Crystal  Symmetry  Case  Theory  Remark  Result
LiIn3As2Se2  P-4m2, tetragonal  -  r2SCAN+rVV10  -  E_f -0.69 eV/atom
Sb2F7  P21/m, monoclinic  H interstitial (H_i)  r2SCAN+rVV10 with HSE06 band edges  -  unpaired electron count at charge +1 0.00; unpaired electron count at charge 0 1; unpaired electron count at charge -1 0.00
IrSb3S6  P21/m, monoclinic  -  r2SCAN+rVV10  -  mean Bader basin volume V_Bader of Ir 16.2 Å3; mean Bader basin volume V_Bader of Sb 22.2 Å3; mean Bader basin volume V_Bader of S 23.8 Å3
HgAl2  Fm-3m, cubic  -  r2SCAN  -  electronic density of states near the Fermi level (within about 0.2 eV) 0.231 states/eV per atom; average vF 10.64 10⁵ m/s
Mn5Ga3  Cmmm  Mn migration by the interstitial mechanism, path: the easiest  r2SCAN on a learned potential's paths  -  migration energy barrier 0.48 eV
marcasite-type RuAs2  -  -  r2SCAN  -  Raman shift of the strongest line 150 cm⁻¹; percentage of the total Raman spectral area in the strongest line 35; scattering efficiency of the most intense Raman band 2400 ×10⁻⁹ per cm per sr; combined scattering efficiency of all Raman-active modes 6900 ×10⁻⁹ per cm per sr; isotropic average of the electronic dielectric tensor 19.77
Ir3Si  I4/mcm  -  r2SCAN  -  energy below which phonons contribute half of the electrical resistivity at 77 K 15 meV
AlMoSiO5(111) surface  Pmc21, orthorhombic  -  r2SCAN  perhaps lowered by a distortion  surface energy 1.60 J m⁻²
Co5Si  C2/m, monoclinic  -  r2SCAN  -  elastic constant C11 326 GPa; elastic constant C12 180 GPa; elastic constant C13 143 GPa; elastic constant C22 268 GPa; elastic constant C23 178 GPa; elastic constant C33 336 GPa
ZrPd4Zn3  R-3m  -  r2SCAN  -  plasma frequency ωp 5.23 eV; rms Fermi velocity ⟨v_F²⟩^(1/2) 6.21 ×10⁵ m/s; product of resistivity and mean free path 11.3 ×10⁻¹⁶ Ω m²; plasma frequency along the direction where it is lowest 4.58 eV; maximum plasma frequency 5.53 eV; resistivity scaling figure of merit ρλ for the best axis 10.3 ×10⁻¹⁶ Ω m²
MoMnAs  P4/nmm, tetragonal  -  PBEsol  not the ground state  calculated energy gap 0.00 eV
monoclinic AlNbO4  -  -  HSE06+BSE  -  binding energy Eb of the lowest-energy direct exciton 1.078 eV; spectral position of the lowest-energy bright exciton 4.436 eV; index of refraction at 589 nm (excitons included) 2.084
orthorhombic Lu2W3O12  -  -  r2SCAN  -  static dielectric constant ε0 6.2
Ba2CeYO6  P21/c  -  r2SCAN  -  μ0M 0.069 T; Fermi-level spin polarization -100 %
Au6Zn  P4/mmm, tetragonal  -  r2SCAN  -  bare intraband plasma frequency ħω_p 6.46 eV; smallest eigenvalue of the unscreened plasma frequency tensor 6.19 eV; quasi-static Q_LSPR (−ε1/ε2) at 633 nm 1.9; solar energy absorption of an opaque layer 24 %; luminous transmittance of a 10 nm thick film 42 %; bandwidth of hyperbolic dispersion 0.00 eV
wurtzite HgS  P63mc  -  r2SCAN+rVV10  -  shear modulus 13 GPa; Young's modulus of elasticity 37 GPa
Cs3Y(PO4)2  P21, monoclinic  vanadium-for-Y substitution, Wyck. 2a, frac. coords. 0.16 0.15 0.66  r2SCAN with HSE06 band edges  -  unpaired electron count at charge +2 0.00; unpaired electron count at charge +1 1; unpaired electron count at charge 0 2; unpaired electron count at charge -1 3
C8H12Br2O  P-1, triclinic  -  r2SCAN with spin–orbit coupling  -  valence-band spin splitting 0.00 meV; valence-band spin-splitting constant 0.00 eV Å; spin-orbit-induced spin splitting in the conduction band 0.00 meV; CB spin-splitting coefficient α 0.00 eV Å
WMo2Se6  P3m1, trigonal  -  r2SCAN+rVV10 and r2SCAN  -  frequency ω of the strongest infrared-active mode 287 cm⁻¹; integrated molar absorption coefficient of the strongest IR band 117 km/mol; total infrared intensity 212 km/mol; highest infrared-active longitudinal optical mode frequency 355 cm⁻¹
BaSrBiF  P4/nmm, tetragonal  -  r2SCAN+D3(BJ)  doubtful  static dielectric constant ε0 17.3
RbPbYCl6  P-31c, trigonal  -  r2SCAN  -  bandgap (r2SCAN, SOC not included) 5.03 eV
YMn2Al  Pmc21  -  r2SCAN  -  per-atom electron population of the occupied Y(4d) states 2.2; occupied Y 4d band centre relative to EF -1.97 eV; per-atom electron population of the occupied Mn(3d) states 5.6; occupied Mn 3d band centre relative to EF -3.12 eV; per-atom electron population of the occupied Al(3p) states 2.6; occupied Al 3p band centre relative to EF -2.33 eV
Al4SnS7  Pmn21, orthorhombic  -  r2SCAN  -  rms displacement of S along the a axis at 298 K 0.112 angstrom; RMS atomic displacement (S, b axis, 298 K) 0.120 angstrom; r.m.s. amplitude of thermal vibration of S along the c-axis at T = 298 K 0.116 angstrom
KAgPaSe3  Cmcm, orthorhombic  -  r2SCAN+rVV10 shifted to the HSE06 gap  -  index of refraction along a at a wavelength of 589 nm 2.52; refractive index along the b axis at 589 nm 2.30; refractive index along the c axis at 589 nm 2.52